PbPd(CO3)2 (P-1)
functional: r²SCAN
conventional cell volume: 132.7 Å³
number of formula units Z: 1